orthorhombic Ag2GeSe2S in Cmc21, orthorhombic / r²SCAN+rVV10 / second-order elastic constant C44 10.4 GPa / second-order elastic constant C55 13.7 GPa / second-order elastic constant C66 11.3 GPa
Na3VO3S in R3c / r2SCAN meta-GGA / second-order elastic constant C11 59.7 GPa / second-order elastic constant C12 28.9 GPa / second-order elastic constant C13 28.7 GPa / second-order elastic constant C33 64.8 GPa / second-order elastic constant C44 24.3 GPa / second-order elastic constant C14 5.8 GPa
orthorhombic Zr5In in Cmmm, orthorhombic / r2SCAN meta-GGA / second-order elastic constant C44 47.3 GPa / second-order elastic constant C55 71.7 GPa / second-order elastic constant C66 43.0 GPa
monoclinic Mg3MnO2(BO3)2 in C2/m, monoclinic / r²SCAN+U / second-order elastic constant C11 290 GPa / second-order elastic constant C12 64.5 GPa / second-order elastic constant C13 96.7 GPa / second-order elastic constant C22 271 GPa / second-order elastic constant C23 82.3 GPa / second-order elastic constant C33 385 GPa
hexagonal Y6IrBi2 in P-62m, hexagonal / r²SCAN+rVV10 / second-order elastic constant C11 97.9 GPa / second-order elastic constant C12 61.7 GPa / second-order elastic constant C13 45.6 GPa / second-order elastic constant C33 104 GPa / second-order elastic constant C44 46.3 GPa
tetragonal CaCuBN in P4/nmm, tetragonal / r2SCAN meta-GGA / second-order elastic constant C11 190 GPa / second-order elastic constant C12 93.1 GPa / second-order elastic constant C13 67.9 GPa / second-order elastic constant C33 244 GPa / second-order elastic constant C44 67.1 GPa / second-order elastic constant C66 98.6 GPa
hexagonal Nb2MnSi3 in P63/mmc, hexagonal / r2SCAN meta-GGA / second-order elastic constant C11 360 GPa / second-order elastic constant C12 142 GPa / second-order elastic constant C13 119 GPa / second-order elastic constant C33 422 GPa / second-order elastic constant C44 148 GPa
orthorhombic TaNb2Rh in Ama2, orthorhombic / r2SCAN meta-GGA / second-order elastic constant C11 427 GPa / second-order elastic constant C12 120 GPa / second-order elastic constant C13 120 GPa / second-order elastic constant C22 348 GPa / second-order elastic constant C23 196 GPa / second-order elastic constant C33 348 GPa
rhombohedral CaAg8Te6 in R-3, rhombohedral / r²SCAN+rVV10 / second-order elastic constant C15 0.7 GPa
cubic CuAgAuGa in F-43m, cubic / r2SCAN meta-GGA / second-order elastic constant C11 131 GPa / second-order elastic constant C12 128 GPa / second-order elastic constant C44 57.7 GPa
La2NTeF in I-4m2 / r2SCAN meta-GGA / second-order elastic constant C11 148 GPa / second-order elastic constant C12 34.0 GPa / second-order elastic constant C13 37.4 GPa / second-order elastic constant C33 102 GPa / second-order elastic constant C44 18.3 GPa / second-order elastic constant C66 42.4 GPa
rhombohedral BaCuZnAl in R3m, rhombohedral / r2SCAN meta-GGA / second-order elastic constant C11 118 GPa / second-order elastic constant C12 34.3 GPa / second-order elastic constant C13 15.8 GPa / second-order elastic constant C33 84.5 GPa / second-order elastic constant C44 8.3 GPa / second-order elastic constant C14 -2.3 GPa
La4ScZn5 in P4/mmm / r2SCAN meta-GGA / second-order elastic constant C11 67.1 GPa / second-order elastic constant C12 43.7 GPa / second-order elastic constant C13 44.5 GPa / second-order elastic constant C33 73.2 GPa / second-order elastic constant C44 31.0 GPa / second-order elastic constant C66 43.6 GPa
FeGeSi30 in P1 / r2SCAN meta-GGA / second-order elastic constant C24 -3.2 GPa / second-order elastic constant C25 5.1 GPa / second-order elastic constant C26 6.5 GPa / second-order elastic constant C34 8.1 GPa / second-order elastic constant C35 3.0 GPa / second-order elastic constant C36 3.9 GPa
rhombohedral GaAlO3 in R32, rhombohedral / r2SCAN meta-GGA / second-order elastic constant C11 452 GPa / second-order elastic constant C12 180 GPa / second-order elastic constant C13 132 GPa / second-order elastic constant C33 434 GPa / second-order elastic constant C44 113 GPa / second-order elastic constant C14 21.6 GPa
rhombohedral Ga2(SeO4)3 in R-3, rhombohedral / r2SCAN meta-GGA / second-order elastic constant C15 2.6 GPa